2H-tantalum(IV) selenide (space group P6₃/mmc, #194)
functional: optB86b-vdW
conventional cell volume (6 atoms): 133.4 Å³

monoclinic indium vanadium oxide (InV₂O₆) (space group C2/m, #12)
functional: DFT-r2SCAN
volume of the unit cell (Z = 2): 205.7 Å³

orthorhombic intermetallic Rh₂Ga (space group Pnma, #62)
functional: DFT-r2SCAN
unit-cell volume: 164.9 Å³
number of formula units Z: 4

Ti2NbN3 (space group Immm)
functional: MACE-MPA-0 (machine-learned potential)
conventional cell volume (12 atoms): 119.7 Å³